Computed values

- PtMn in P4/mmm, +1.5% shear strain between [100] and [001]: DFT-LDA magnetization M 0.0 Bohr magnetons per atom
- Th2Al in I4/mcm: r2SCAN+rVV10 magnetization M 0.0 Bohr magnetons per atom